DFT results

## Fe2NiPb in P4/mmm
WC results
unit-cell volume (Z = 1): 56.65 Å³
volume per atom: 14.16 Å³

## AgIn4AlTe8 in P-42m
r²SCAN+rVV10 results
unit cell volume (Z = 1): 480.3 Å³

## MoPt8 in I4/mmm
PET-OMat-S (machine-learned potential) results
unit-cell volume (18 atoms): 279.4 Å³
volume per atom: 15.52 Å³

## CaGe2P2 in R-3m
rVV10 results
unit cell volume (hexagonal axes, 15 atoms): 328.6 Å³
volume per atom: 21.91 Å³

## Sc4O4IBr3 in Cm
r²SCAN+D3(BJ) results
cell volume V: 492.6 Å³
number of formula units Z: 2

## YNiO3 in Pm-3m
PBE+U results
volume of the conventional unit cell (Z = 1): 54.10 Å³

## AuAl in P21/m
MACE-MPA-0 (machine-learned potential) results
remark: doubtful
unit cell volume: 140.0 Å³
number of formula units Z: 4

## Au2CuBi in Fm-3m
PET-MAD-S 1.6 (machine-learned potential) results
unit-cell volume: 314.1 Å³
number of formula units Z: 4

## YVSe4 in I41/a
r²SCAN-L results
unit cell volume: 603.3 Å³
number of atoms in the cell: 24

## Cs2BeMn2Se4 in P42/mcm
r²SCAN+rVV10 results
volume of the unit cell: 501.8 Å³
number of formula units Z: 2

## Fe4Al3 in I4/mmm
DFT-PBEsol results
cell volume V: 170.0 Å³
number of atoms in the cell: 14
volume per atom: 12.15 Å³

## Ga3Al5As4P4 in R3m
DFT-PBEsol results
conventional cell volume (hexagonal axes): 1033 Å³
number of formula units Z: 3

## MnCo2Ni in P4/mmm
optB88-vdW results
unit-cell volume (4 atoms): 43.13 Å³

## Y2CoAg in P4/mmm
DFT-PBEsol results
cell volume (4 atoms): 81.53 Å³

## LiCdPdSn in F-43m
DFT (LDA) results
unit cell volume (Z = 4): 263.2 Å³

## C15H12N2O6 in P-1
r²SCAN+rVV10 results
conventional cell volume (Z = 2): 644.7 Å³
volume per atom: 9.210 Å³

## Ni2Pt8Cu3Zn2Al in P4/mmm
DFT (r2SCAN) results
unit cell volume (16 atoms): 218.1 Å³

## CaFeSiO4 in Imma
r²SCAN+U results
unit cell volume: 308.6 Å³
number of atoms in the cell: 28

## ordered Ba0.5Sr0.5In in R3m
HSEsol results
unit cell volume (hexagonal axes): 452.2 Å³
number of atoms in the cell: 12

## InCl3 in R-3c
DFT (r2SCAN) results
volume of the unit cell (hexagonal axes): 592.7 Å³
number of atoms in the cell: 24
volume per atom: 24.69 Å³

## MgAuAs in P63mc
DFT (r2SCAN) results
cell volume V (Z = 2): 117.0 Å³
volume per atom: 19.50 Å³

## Cd2ZnTe3 in Cc
DFT (r2SCAN) results
cell volume: 787.2 Å³
number of formula units Z: 4

## A15 Mo3Ge
DFT-PBEsol results
volume of the conventional unit cell: 118.2 Å³
number of formula units Z: 2

## cubic CaZrO3 in Pm-3m
PBE0 results
cell volume V (5 atoms): 69.05 Å³